DFT results

| formula | symmetry | case | method | remark | result |
|---|---|---|---|---|---|
| hexagonal GaAlTe2 | P-6m2 | vacant tellurium site (Va_Te), 2i site at (2/3, 1/3, 0.14) | r²SCAN+rVV10 with HSE06 band edges | further charges may be stable | transition level above valence band (0/-1) 0.57 eV; transition level below conduction band (0/-1) 0.63 eV |
| LiHI3 | P-1 | - | r²SCAN+rVV10 | - | electron mass (at 3° from [110]) 2.1 m_e; electron mass (at 12° from [1−10]) 4.0 m_e; electron mass (at 3° from the normal to the ab plane) 36 m_e |
| monoclinic TlZnCl3 | Cc | neutral vacant chlorine site (Va_Cl) (site 3 of 3), pure-element reservoirs, 30-atom supercell | BEEF-vdW | doubtful: it includes the strain energy of another functional's geometry | formation energy 3.45 eV |
| Rh4CuAl5 | P4/mmm | - | DFT-r2SCAN | - | resistivity at 300 K 5.7 μΩ cm |
| monoclinic Sr2ScSbO6 | - | cobalt at the scandium position (Co_Sc) | r²SCAN with HSE06 band edges | further charges may be stable | emission width at 300 K (electron capture at charge 0) 0.59 eV |
| orthorhombic W2IrB6 | Cmcm | (310) surface | DFT-r2SCAN | - | surface energy 2.88 J/m² |
| layered perovskite Li2La2Ti3O10 | - | conduction electrons | HSE06 with spin–orbit coupling | - | Seebeck coefficient at 300 K (doping 1e+18 per cm³) -473 μV/K; Seebeck coefficient at 300 K (doping 1e+19 per cm³) -274 μV/K; Seebeck coefficient at 300 K (doping 1e+20 per cm³) -86 μV/K; Seebeck coefficient at 300 K (doping 1e+21 per cm³) -32 μV/K |
| antimonene/HfS2 vdW heterojunction | - | - | r²SCAN+rVV10 | unreliable, as it has next to no gap | binding energy 12.80 meV/Å²; spacing 3.55 Å; interface dipole -0.195 eV |
| CaMnNI | Pmmn | - | DFT-HSE06 | - | calculated band gap 1.66 eV |
| La4SbPSe2 | P2/m | - | r²SCAN+rVV10 | - | states at the Fermi level 0.41 per eV per atom |
| BiGaTe | Cm | Te vacancy, site 2a at 0.78 0 0.21 | r²SCAN+rVV10 with HSE06 band edges | - | unpaired electrons (charge +2) 0.00; unpaired electrons (charge 0) 0.00; unpaired electrons (charge -1) 1; unpaired electrons (charge -2) 0.00 |
| monoclinic YScSe3 | C2/m | fluorine at the selenium position (F_Se), crystallographic site 4i, (x, y, z) = (0.25, 0, 0.74) | DFT-HSE06 | - | transition level above valence band (+1/0) 1.43 eV; transition level below conduction band (+1/0) 0.01 eV |
| trigonal MgCdS2 | P3m1 | - | SCAN+rVV10 | - | calculated smallest direct gap 2.435 eV |
| tetragonal Sr2AgCuSe2F2 | P-4m2 | conduction electrons | HSE06 with spin–orbit coupling | - | highest power factor over relaxation time (300 K) 2.2 ×10¹⁰ W/(m K² s); highest power factor over relaxation time (600 K) 5.9 ×10¹⁰ W/(m K² s); highest power factor over relaxation time (900 K) 10 ×10¹⁰ W/(m K² s) |
| monoclinic Li4MnW3O12 | P2 | - | DFT-HSE06 | - | calculated band gap 2.80 eV |
| γ-Hf(H2PO4)(PO4)·2H2O | - | - | r²SCAN and r²SCAN+rVV10 | - | highest polar longitudinal frequency 3628 cm-1 |
| orthorhombic MnFe4B2P | Fmmm | chlorine at the phosphorus position (Cl_P), on 1 of 4 sublattice sites | DFT-HSE06 | doubtful: it includes the strain energy of another functional's geometry | substitution energy 3.69 eV |
| tetragonal MgCd4O5 | I4/mmm | - | DFT-r2SCAN | has imaginary modes; without LO-TO splitting | highest zone-center phonon frequency 573 cm⁻¹ |
| orthorhombic SrCaSe4 | Cmmm | - | DFT-r2SCAN | - | density of states within about 0.4 eV of the Fermi level 0.334 states/eV per atom |
| monoclinic GdMo5O8 | P2_1/c | 155Gd Mössbauer spectrum | DFT-r2SCAN | - | isomer shift against a source in SmPd3 (Gd) 0.63 mm/s; quadrupole coupling (Gd) -6.44 mm/s; field gradient Vzz (Gd) -14.6 ×10²¹ V/m²; field gradient's asymmetry (Gd) 0.69 |
| tetragonal TaNb2Ir | P4_2/mmc | - | DFT-r2SCAN | - | nearest neighbours (Nb–Nb) 2.56 Å; nearest neighbours (Ta–Ta) 2.59 Å; nearest neighbours (Nb–Ir) 2.87 Å |
| orthorhombic Y5Ir2In4 | Pbam | - | DFT-r2SCAN | - | elastic constant (C44) 43.9 GPa; elastic constant (C55) 53.9 GPa; elastic constant (C66) 40.1 GPa |
| triclinic AgIBr | P-1 | - | r²SCAN+rVV10 | - | elastic constant (C45) 2.5 GPa; elastic constant (C46) -1.6 GPa; elastic constant (C56) -2.5 GPa |
| Ba2AgAu3Al4 | P-4m2 | - | DFT-r2SCAN | - | field gradient Vzz (Ba) 3.20 ×10²¹ V/m²; field gradient's asymmetry (Ba) 0.31; quadrupole coupling size (Ba) 18.3 MHz; highest NQR line (Ba) 9.28 MHz; field gradient Vzz (Ag) 5.72 ×10²¹ V/m²; field gradient's asymmetry (Ag) 0.00 |